Compound; Symmetry; Method; Result
Al₃P₃₅Sr₁₈Zn₃₄; P3m1; LAK; "unit-cell volume 1922 Å³; number of formula units Z 1"
C₅FeO₅; C2/c; LDA; "unit-cell volume 607.6 Å³; number of atoms in the cell 44; volume per atom 13.81 Å³"